{"compound": "monoclinic HfO2", "space_group": "P21/c", "system": "N on O's site next to Y on Hf's site", "method": "DFT (r2SCAN)", "remark": "the host may rearrange around N_O–Y_Hf(+5); N_O–Y_Hf(+5) may not be converged", "transition level ε(5+/4+) measured from the VBM [eV]": -0.50}
{"compound": "La2Ni2Ag3", "space_group": "C2/m", "method": "DFT (r2SCAN)", "ε2^inter(3 eV)": 12, "ε2^inter(5 eV)": 5.9}
{"compound": "CsLuW2O8", "space_group": "#13", "system": "absolute temperature 300 K", "method": "DFT (r2SCAN)", "median mean free path (MFP) of heat-conducting phonons [nm]": 8.0, "median group velocity vg of the heat carriers [km s⁻¹]": 1.8, "median phonon scattering time for heat-carrying modes [ps]": 5.3}
{"compound": "YPtSb", "space_group": "#216", "method": "HSE06+D3", "enthalpy of formation [eV per atom]": -1.4}
{"compound": "Na4ZnP2", "space_group": "R-3m", "method": "vdW-DF-cx", "electron band mass [m₀]": 0.20}
{"compound": "PdSi4P4", "space_group": "#1", "method": "DFT (r2SCAN)", "plasma energy ħω_p [eV]": 0.46, "RMS Fermi velocity [×10⁵ m/s]": 1.98, "λ × ρ0 [×10⁻¹⁶ Ω m²]": 499, "minimum plasma energy ħω_p [eV]": 0.38, "ωp,max [eV]": 0.51, "product of resistivity and electron mean free path along the most favourable axis [×10⁻¹⁶ Ω m²]": 419}
{"compound": "C6Cl2N2S4", "space_group": "#14", "system": "(001)-plane biaxial strain: +1.2%", "method": "HSE06+D3", "electron band mass [m₀]": 1.78}
{"compound": "ErPdSb", "space_group": "F-43m", "method": "optB88-vdW", "second-order elastic constant C33 [GPa]": 145, "second-order elastic constant C44 [GPa]": 47.7, "second-order elastic constant C66 [GPa]": 47.7}
{"compound": "Y4Ni3Al16", "space_group": "P4/mmm", "method": "DFT (r2SCAN)", "shear modulus [GPa]": 69.3, "Young modulus [GPa]": 168, "Poisson ratio (ν)": 0.21, "density [g cm⁻³]": 3.98, "inverse volume compressibility [GPa]": 96.7, "universal anisotropy": 0.19}
{"compound": "Pd4Cu3Sn", "space_group": "#123", "method": "DFT (r2SCAN)", "atomic volume [Å³/atom]": 14}
{"compound": "La2Ru2In", "space_group": "#15", "method": "DFT (r2SCAN)", "Ru quadrupolar coupling constant CQ (absolute value) [MHz]": 102, "highest-frequency Ru NQR line [MHz]": 27.2, "Vzz(In) [×10²¹ V/m²]": -13.2, "(Vxx − Vyy)/Vzz at the In site": 0.20, "In quadrupolar coupling constant CQ (absolute value) [MHz]": 246, "highest-frequency In NQR line [MHz]": 40.8}
{"compound": "KBa2Bi2O7", "space_group": "#107", "method": "DFT (r2SCAN)", "⟨V_Bader⟩(K) [Å³]": 19.4, "⟨V_Bader⟩(Ba) [Å³]": 24.4, "⟨V_Bader⟩(Bi) [Å³]": 13.3, "⟨V_Bader⟩(O) [Å³]": 15.4}
{"compound": "TiIr3 on top of 4H-SiC(0001)", "method": "r²SCAN with HSE06 band edges", "remark": "this method failed its lab check", "electron injection barrier [eV]": 1.50, "hole injection barrier [eV]": 1.63}
{"compound": "WO3", "space_group": "P4/nmm", "method": "HSE06 with spin–orbit coupling", "900 K conductivity-to-relaxation-time ratio (undoped) [×10¹⁸ per Ω m s]": 0.00059}
{"compound": "BeZn3SeTe3", "space_group": "Cm", "system": "(010) surface, 4.1 Å film", "method": "DFT-PBEsol", "surface formation energy [J/m^2]": 0.3}
{"compound": "Tl2Ti(IO3)6", "space_group": "R-3", "system": "at 300 K", "method": "DFT (r2SCAN)", "κL ∥ a (within one 100 nm grain) [W/mK]": 0.88, "intragrain lattice thermal conductivity along b for a grain size of 100 nm [W/mK]": 0.88, "lattice thermal conductivity along the c axis within a single 100 nm grain [W/mK]": 0.84}